Calculated properties

[r²SCANh] forsterite (Mg2SiO4) (Pnma): formation energy per atom = -3.10 eV/atom [measured: formation enthalpy = -2178 kJ/mol (forsterite, 298 K)]
[DFT-r2SCAN] rock-salt MgSe (Fm-3m): cell parameter a = 5.472 Å, calculated density = 4.186 g/cm³, average nearest-neighbour interatomic distance = 2.736 Å, average distance from Mg to its 6 nearest neighbors = 2.736 Å [measured: a = 5.45 Å (rock-salt, 298 K), density = 4.21 g/cm³ (rock salt)]